DFT results

At the DFT (r2SCAN) level, corundum-type In2O3 (R-3c) (+3% shear strain between [1-100] and [0001]) shows a static dielectric constant of 12.2. According to DFT (PBE), CaMgF4 (P4/mmm) (remark: doubtful) has a static dielectric constant of 14.4. According to DFT (PBE), sodium telluride (Fm-3m, No. 225) has a static dielectric constant of 7.8. At the PBE+D3(BJ) level, ScGaS3 (P3m1, No. 156) (at 1.5 gigapascals) shows a static dielectric constant of 12.5. At the DFT (r2SCAN) level, KHfF5 (Pnma, No. 62) shows a static dielectric constant of 5.7. According to DFT (r2SCAN), antimony selenoiodide (C2/m, No. 12) has a static dielectric constant of 40.4. At the DFT (PBEsol) level, Cs2SnBr4Cl2 (I4/mmm) (on the lattice of Rb2SnBr4Cl2) shows a static dielectric constant of 6.3. According to DFT (r2SCAN), rubidium perrhenate (I41/a, No. 88) has a static dielectric constant of 4.8. At the DFT (r2SCAN) level, TlI-type silver(I) chloride shows a static dielectric constant of 22.1. Measurements on AgCl (rock salt (B1), Fm-3m) find a static permittivity of 12.3 (at 1 MHz). At the DFT (r2SCAN) level, sodium thioarsenite (R3c, No. 161) shows a static dielectric constant of 11.1. According to DFT (PBEsol), tetragonal lanthanum oxyfluoride (under uniaxial strain of -3.6% in the [110] direction, other dimensions fixed) has a static dielectric constant of 13.1. At the DFT (r2SCAN) level, LiSrF3 (Pm-3m) shows a static dielectric constant of 16.9. According to DFT (PBEsol), silicon dioxide (P1, No. 1) has a static dielectric constant of 3.5. Measurements on SiO2 (amorphous) find a static permittivity of 3.9 (298 K). At the r2SCAN+rVV10 level, Th2GeN2Te2 (R-3m, No. 166) shows a static dielectric constant of 36.6. According to r2SCAN+rVV10, potassium aurate (Pmmm, No. 47) has a static dielectric constant of 7.6. According to PBE+D3(BJ), MoSSe (P-6m2, No. 187) (under biaxial strain of -2.4% in the (0001) plane) (remark: doubtful) has a static dielectric constant of 14.2. At the DFT (r2SCAN) level, calcium metaborate (C2/c, No. 15) shows a static dielectric constant of 7.3. At the DFT (r2SCAN) level, KScCr2O8 (P-3, No. 147) shows a static dielectric constant of 9.7. According to r2SCAN+rVV10, LaIBr2 (P21/m, No. 11) has a static dielectric constant of 9.6. According to DFT (r2SCAN), LiOCN (R3m) has a static dielectric constant of 7.8. At the DFT (r2SCAN) level, sodium bromite (P21/c, No. 14) shows a static dielectric constant of 5.4. According to r2SCAN+rVV10, Cu2SiSe3 (Cc, No. 9) has a static dielectric constant of 12.1. According to DFT (PBE), BeZnO2 (P3m1) (-0.75% biaxial strain in the (0001) plane) has a static dielectric constant of 9.9. According to DFT (PBEsol), wurtzite gallium(III) nitride (under biaxial strain of -0.8% in the (11-20) plane) has a static dielectric constant of 10.2. In the lab, unstrained GaN (P63mc) shows a static permittivity of 8.9 (300 K). At the DFT-LDA level, tin sesquioxide (Pmn21, No. 31) shows a static dielectric constant of 12.7. According to DFT (r2SCAN), Ca3Ga2Ti3O12 (Ia-3d, No. 230) has a static dielectric constant of 11.9. At the DFT (r2SCAN) level, CsBeP (C2/m, No. 12) shows a static dielectric constant of 9.4. According to DFT (r2SCAN), LiAl(CN2)2 (C2/m) has a static dielectric constant of 9.5. According to DFT (r2SCAN), LaP3O9 (P21/c) has a static dielectric constant of 7.5. At the hybrid DFT (HSE06) level, NaAgF4 (I4/mcm, No. 140) shows a static dielectric constant of 5.5. At the PBE+D3(BJ) level, 2H-tungsten diselenide (P63/mmc, No. 194) (under biaxial strain of +1% in the (0001) plane) shows a static dielectric constant of 13.3. In the lab, unstrained WSe2 (P63/mmc) shows a static permittivity of 16 (in the basal plane). According to r2SCAN+rVV10, K3SbSe4 (I-43m) has a static dielectric constant of 7.6.